formula & symmetry & theory & result \\
\hline
CrTa & Cmmm, orthorhombic & DFT (PBE) & unit cell volume (Z = 2) 60.32 Å³; volume per atom 15.08 Å³ \\
BaGaO$_7$YZn$_3$ & P6$_3$mc, hexagonal & r2SCAN meta-GGA & unit cell volume (Z = 2) 358.3 Å³; volume per atom 13.78 Å³ \\
Al$_7$CoNb$_2$Ti$_2$ & Imm2, orthorhombic & r2SCAN meta-GGA & unit cell volume (24 atoms) 369.1 Å³ \\
SrRh3Pb5 & P6/mmm & r2SCAN meta-GGA & unit cell volume (Z = 1) 235.2 Å³ \\